TaNbC2 in P4/mmm was studied in r²SCAN (remark: without LO-TO splitting), where its highest Γ-point phonon frequency equals 597 cm^-1.
(C4H6O2)(Br2) in P-1 was studied in r2SCAN+D4, where its crystallographic density Dx equals 2.32 g/cc and its energy relative to competing phases equals 263 meV/atom.